{"compound": "FeYBa₂O₅", "space_group": "No. 14", "method": "r²SCAN+U", "volume of the unit cell [Å³]": 601.9, "number of formula units Z": 4}
{"compound": "Ca2Pt7AlAs3", "space_group": "I-4m2", "method": "r2SCAN meta-GGA", "unit cell volume (26 atoms) [Å³]": 465.7, "volume per atom [Å³]": 17.91}
{"compound": "Sr₂SiO₄", "space_group": "No. 139", "method": "MACE-MPA-0 (machine-learned potential)", "unit cell volume [Å³]": 173.3, "number of atoms in the cell": 14}
{"compound": "Co₂ZrMg", "space_group": "No. 225", "method": "PET-OMat-S (machine-learned potential)", "unit cell volume [Å³]": 234.3, "number of atoms in the cell": 16}
{"compound": "BaCaPH", "space_group": "P63mc", "method": "HSE06 hybrid DFT", "unit cell volume (Z = 2) [Å³]": 214.5}
{"compound": "AlNiRuTi", "space_group": "No. 216", "method": "DFT-LDA", "volume of the conventional unit cell [Å³]": 203.8, "number of formula units Z": 4, "volume per atom [Å³]": 12.74}
{"compound": "hcp Ti", "method": "HSE06+D3", "unit-cell volume [Å³]": 32.20, "number of atoms in the cell": 2, "volume per atom [Å³]": 16.10}
{"compound": "CdSn₃S₄", "space_group": "No. 215", "method": "r2SCAN meta-GGA", "unit cell volume (Z = 1) [Å³]": 254.3}
{"compound": "YHfNO2", "space_group": "I212121", "method": "HSE06 hybrid DFT", "volume of the unit cell (20 atoms) [Å³]": 258.1, "volume per atom [Å³]": 12.91}
{"compound": "cubic Li3Bi", "space_group": "Fm-3m", "method": "DFT (PBE)", "unit cell volume (16 atoms) [Å³]": 304.8, "volume per atom [Å³]": 19.05}
{"compound": "YAg2BiSe4", "space_group": "P2/m", "method": "r2SCAN meta-GGA", "unit-cell volume (8 atoms) [Å³]": 196.2}
{"compound": "TaLi₂SbO₆", "space_group": "No. 146", "method": "vdW-DF-C09", "cell volume (hexagonal axes) [Å³]": 318.1, "number of formula units Z": 3}
{"compound": "Mn₄CaGe₆", "space_group": "No. 121", "method": "r2SCAN meta-GGA", "remark": "doubtful", "unit-cell volume [Å³]": 369.7, "number of atoms in the cell": 22}
{"compound": "TiFeLaBaO₆", "space_group": "No. 216", "method": "r2SCAN meta-GGA", "cell volume [Å³]": 497.5, "number of formula units Z": 4, "volume per atom [Å³]": 12.44}
{"compound": "InAlGa₄As₂Sb₄", "space_group": "No. 5", "method": "DFT (PBEsol)", "cell volume V [Å³]": 660.4, "number of atoms in the cell": 24}
{"compound": "MgZnO2", "space_group": "Imma", "method": "rigid-ion Morse (force field)", "unit cell volume [Å³]": 297.1, "number of formula units Z": 8, "volume per atom [Å³]": 9.286}